tetragonal Cu₅VNb₄ (P4/mmm) by DFT (r2SCAN) → conventional cell volume 143.2 Å³, number of formula units Z 1
CsRbF2 (P4/mmm) by PET-OMAD-S (machine-learned potential) → conventional cell volume 97.46 Å³, number of formula units Z 1, volume per atom 24.37 Å³
hexagonal SnLu₄C₂Sb (P-6m2) by BEEF-vdW → conventional cell volume (8 atoms) 166.5 Å³, volume per atom 20.81 Å³
orthorhombic CuPS (Pnma) by PET-MAD-S 1.6 (machine-learned potential) → conventional cell volume (12 atoms) 207.3 Å³
tetragonal Ag₅MgCa (I-4m2) by HSE12s → conventional cell volume 288.0 Å³, number of atoms in the cell 14
rhombohedral Al₂PAs (R-3m) by DFT (PBEsol) → conventional cell volume (hexagonal axes, 24 atoms) 537.1 Å³
stishovite (SiO₂) by MACE-MPA-0+D3(BJ) (machine-learned potential) → conventional cell volume 47.91 Å³, number of atoms in the cell 6, volume per atom 7.986 Å³
GeIn2S4 (C2/m) by PET-MAD-S 1.6 (machine-learned potential) → conventional cell volume 313.9 Å³, number of atoms in the cell 14
Zr5Cd2C3 (R-3m) by DFT (PBEsol) → conventional cell volume (hexagonal axes) 504.9 Å³, number of atoms in the cell 30
Z-phase CrTaN by r2SCAN+rVV10 → conventional cell volume (Z = 2) 65.72 Å³
orthorhombic Sn₂ZrO₆ (Pbcn) by DFT (r2SCAN) → conventional cell volume (Z = 4) 435.6 Å³
triclinic Nb₂Ta₅Ti₅ (P-1) by DFT (r2SCAN) → conventional cell volume (Z = 1) 211.9 Å³